{"compound": "Ag1 O2 Rb3", "space_group": "Ibam, #72", "method": "r²SCAN+D3(BJ)", "remark": "doubtful", "directionally averaged hole effective mass (harmonic mean) [m₀]": 4.072}
{"compound": "La3 Te4", "space_group": "I-43d, #220", "system": "uniaxially strained by +2% along [110]", "method": "HSE12", "remark": "doubtful: the result may owe much to the strain of another method's geometry", "electronic DOS in a window of about ±0.4 eV centered on the Fermi energy [states/eV per atom]": 0.581}
{"compound": "Cl11 K1 Nb2", "space_group": "P-1, #2", "method": "r²SCAN+rVV10", "G [GPa]": 5.3, "E [GPa]": 13.9, "Poisson coefficient": 0.32, "ρ [g/cm³]": 2.76, "K [GPa]": 12.9, "universal elastic anisotropy index": 3.6}
{"compound": "O4 Sr1", "space_group": "P2/m, #10", "method": "r²SCAN+D3(BJ)", "volume [Å³/atom]": 15}
{"compound": "K1 Na1 Te1", "space_group": "Pnma, #62", "system": "Mg_Na", "method": "r²SCAN+rVV10 with HSE06 band edges", "remark": "further charges may be stable", "unpaired electron count at charge +1": 0.00, "unpaired electron count at charge 0": 1}
{"compound": "TiₓHf₁₋ₓO₂ (x = 0.875)", "space_group": "Pbca, #61", "system": "random-alloy phase", "method": "HSE", "calculated electronic band gap [eV]": 4.0}
{"compound": "C₁₅H₂₃NO₅", "space_group": "P1, #1", "method": "r²SCAN+rVV10", "heat of formation [eV atom⁻¹]": -0.3}
{"compound": "Cs3 Ga4 In5", "space_group": "I-4m2, #119", "method": "r²SCAN", "heat of formation [eV atom⁻¹]": -0.3}
{"compound": "MgFeSnO4", "space_group": "Imma", "method": "r²SCAN+U", "net magnetic moment μ [Bohr magnetons per atom]": 0.0}
{"compound": "TiVCrMn", "space_group": "P4mm", "method": "r²SCAN", "remark": "metallic, and in good metals electrons carry most of the heat", "bulk/shear modulus ratio": 1.34, "P-wave velocity VP [km s⁻¹]": 5.18, "speed of sound (transverse waves) [km s⁻¹]": 3.16, "Debye-averaged speed of sound [km s⁻¹]": 3.49, "Debye temperature θD [K]": 433, "minimum lattice thermal conductivity [W m-1 K-1]": 1.1}
{"compound": "Ca2ScWO6", "space_group": "C2/m", "method": "r²SCAN+U", "largest spin magnetic moment in an atom-centered sphere [μB]": 0.42}
{"compound": "P1 Sr1 Zn1", "space_group": "C2/m, #12", "method": "r²SCAN", "remark": "without LO-TO splitting", "top zone-centre optical mode [cm⁻¹]": 259}